Computed values

Task: estimate the DFT (r2SCAN) result for Ag1 Au4 La2 Si3 [P-4m2].
Answer: crystal density 10.3 g cm⁻³

Task: estimate the DFT (r2SCAN) result for Cs2 Fe1 O6 Sr1 [Fm-3m] (remark: not the ground state).
Answer: crystal density 4.997 g cm⁻³, mean distance to the closest neighbouring atom 2.154 angstrom, unit-cell parameter a 8.757 angstrom and mean bond length between the Fe site and its 6 nearest neighbours 1.820 angstrom

Q: What does DFT (r2SCAN) give for MoP (molybdenum phosphide) [I41md]?
A: The crystal density is 7.286 g cm⁻³, the mean distance to the closest neighbouring atom is 2.452 angstrom, the unit-cell parameter a is 3.213 angstrom, the c lattice constant is 11.21 angstrom and the mean bond length between the Mo site and its 6 nearest neighbours is 2.459 angstrom.
When MoP (hexagonal, P-6m2) is measured, the density is 7.34 g/cm³ (298 K).

Task: estimate the DFT (r2SCAN) result for B4 Ce1 Rh4 [P42/nmc].
Answer: crystal density 9.26 g cm⁻³

Task: estimate the DFT (r2SCAN) result for Fe4 Ni1 Ti5 [P4/mmm].
Answer: crystal density 6.765 g cm⁻³, mean distance to the closest neighbouring atom 2.546 angstrom, unit-cell parameter a 2.947 angstrom, c lattice constant 14.74 angstrom and mean bond length between the Ni site and its 14 nearest neighbours 2.734 angstrom

Task: estimate the DFT (r2SCAN) result for CaTc(BO3)2 [R-3].
Answer: crystal density 3.96 g cm⁻³, energy above the convex hull of competing phases 15 meV per atom and cohesive energy of the solid 6.32 eV atom⁻¹

Task: estimate the DFT (r2SCAN) result for Au2 Cu1 La2 [C2/m].
Answer: crystal density 9.90 g cm⁻³, energy above the convex hull of competing phases 28 meV per atom, cohesive energy of the solid 4.40 eV atom⁻¹ and total density of states (TDOS) at EF 0.76 per eV per atom

Q: What does DFT (r2SCAN) give for In2 Nb1 O3 [P21/c]?
A: The crystal density is 6.15 g cm⁻³, the cohesive energy of the solid is 5.22 eV atom⁻¹ and the total density of states (TDOS) at EF is 0.09 per eV per atom.

Task: estimate the DFT (r2SCAN) result for Cd1 Ga2 O5 Zn1 [R3m] (2/2 SL).
Answer: crystal density 6.226 g cm⁻³, mean distance to the closest neighbouring atom 1.994 angstrom, unit-cell parameter a 3.231 angstrom, c lattice constant 70.30 angstrom, mean Cd–neighbor distance (4 nearest neighbors) 2.153 angstrom and mean Zn–neighbor distance (4 nearest neighbors) 1.975 angstrom

Task: estimate the r2SCAN+rVV10 result for As1 Se2 [P21].
Answer: crystal density 5.03 g cm⁻³, energy above the convex hull of competing phases 21 meV per atom and cohesive energy of the solid 2.91 eV atom⁻¹

Q: What does DFT (PBEsol) give for Cl2 Ni2 O1 [I41/amd]?
A: The crystal density is 4.242 g cm⁻³, the mean distance to the closest neighbouring atom is 1.985 angstrom, the unit-cell parameter a is 5.890 angstrom, the c lattice constant is 9.220 angstrom and the mean bond length between the Ni site and its 2 nearest neighbours is 1.870 angstrom.

Task: estimate the DFT (r2SCAN) result for BaPb [Cmcm].
Answer: crystal density 6.85 g cm⁻³, energy above the convex hull of competing phases -56 meV per atom, cohesive energy of the solid 3.22 eV atom⁻¹ and total density of states (TDOS) at EF 0.28 per eV per atom

Q: What does r2SCAN+rVV10 give for Br4 Cs1 Tb1 [P-1]?
A: The crystal density is 4.89 g cm⁻³ and the energy above the convex hull of competing phases is 32 meV per atom.

Task: estimate the r2SCAN+rVV10 result for As19Se81 glass (remark: a learned potential made the glass).
Answer: volumetric mass density 4.33 g cm⁻³

Q: What does r2SCAN+rVV10 give for As4 Ga5 Sb1 [I-4]?
A: The crystal density is 5.42 g cm⁻³ and the cohesive energy of the solid is 3.40 eV atom⁻¹.

Q: What does r2SCAN+U give for Mn1 O7 Sn1 Sr3 [I4mm]?
A: The crystal density is 5.75 g cm⁻³.

Q: What does DFT (r2SCAN) give for Ca1 O5 Zr2 [C2/c]?
A: The crystal density is 4.83 g cm⁻³ and the cohesive energy of the solid is 7.00 eV atom⁻¹.

Q: What does r2SCAN+U give for FeVO4 [Cmcm]?
A: The crystal density is 3.96 g cm⁻³.
As measured, FeVO4 (P-1) has a density of 3.68 g/cm³.

Q: What does r2SCAN+rVV10 give for In4 P1 Sb3 [Pmm2]?
A: The crystal density is 5.52 g cm⁻³, the energy above the convex hull of competing phases is 25 meV per atom and the cohesive energy of the solid is 3.03 eV atom⁻¹.

Q: What does r2SCAN+rVV10 give for amorphous Al69Zn18Si13 oxide (remark: a learned potential made the glass)?
A: The mass per unit volume is 3.369 g cm⁻³, the Young's modulus (Y) is 130.172 GPa, the avg. CN of cations is 4.393, the average bond length is 1.814 angstrom and the energy of formation from the elements is -2.928 eV atom⁻¹.

Task: estimate the DFT (r2SCAN) result for Ce1 Ge2 Rh2 [I4/mmm].
Answer: crystal density 8.96 g cm⁻³

Task: estimate the r2SCAN+U result for Ce1 Cr1 O6 Sb1 [P-31c].
Answer: crystal density 6.04 g cm⁻³ and energy above the convex hull of competing phases 40 meV per atom

Task: estimate the DFT (r2SCAN) result for La3Ni2O7 [Cmcm].
Answer: crystal density 7.12 g cm⁻³ and energy above the convex hull of competing phases -3 meV per atom

Task: estimate the r2SCAN+rVV10 result for SrI2 (strontium iodide) [P-3m1].
Answer: crystal density 4.18 g cm⁻³, energy above the convex hull of competing phases 14 meV per atom and cohesive energy of the solid 3.55 eV atom⁻¹
As measured, SrI2 (Pbca) has a density of 4.55 g/cm³ and a cohesive energy of 3.23 eV per atom (heats of formation).

Q: What does r2SCAN+rVV10 give for (Ta2O5)0.361(SiO2)0.34(HfO2)0.299 glass (remark: a learned potential made the glass)?
A: The mass per unit volume is 6.555 g cm⁻³, the Young's modulus (Y) is 95.972 GPa, the avg. CN of cations is 5.271, the average bond length is 1.921 angstrom and the energy of formation from the elements is -3.132 eV atom⁻¹.

Task: estimate the r2SCAN+rVV10 result for Ge29Si19Te52 glass (remark: a learned potential made the glass).
Answer: mass per unit volume 4.905 g cm⁻³, Young's modulus (Y) 26.7 GPa, ⟨CN⟩ 2.92, average bond length 2.592 angstrom and energy of formation from the elements 0.0624 eV atom⁻¹

Q: What does DFT (r2SCAN) give for HfS2 (hafnium disulfide) [Pnma]?
A: The crystal density is 7.51 g cm⁻³, the energy above the convex hull of competing phases is 237 meV per atom and the cohesive energy of the solid is 5.66 eV atom⁻¹.
Experiment gives HfS2 (P-3m1) a density of 6.03 g/cm³.

Q: What does DFT (r2SCAN) give for Cu3 S6 Sc2 Y1 [R3]?
A: The crystal density is 4.14 g cm⁻³, the energy above the convex hull of competing phases is 6 meV per atom and the cohesive energy of the solid is 4.99 eV atom⁻¹.

Task: estimate the DFT (r2SCAN) result for Ba6 O8 Th1 [Fm-3m].
Answer: crystal density 5.92 g cm⁻³, energy above the convex hull of competing phases 32 meV per atom and cohesive energy of the solid 5.74 eV atom⁻¹

Task: estimate the DFT (r2SCAN) result for MgB4 (magnesium tetraboride) [Pnma].
Answer: crystal density 2.53 g cm⁻³, energy above the convex hull of competing phases -5 meV per atom and cohesive energy of the solid 5.45 eV atom⁻¹
Measurements on it find a density of 2.495 g/cm³ (pycnometry).

Task: estimate the DFT (r2SCAN) result for Al2 Ge1 Mg1 N4 [I-42m].
Answer: crystal density 3.89 g cm⁻³, energy above the convex hull of competing phases 38 meV per atom and cohesive energy of the solid 5.14 eV atom⁻¹

Task: estimate the r2SCAN+rVV10 result for Ag2 Ga1 Sb1 Se4 [I-4].
Answer: crystal density 5.47 g cm⁻³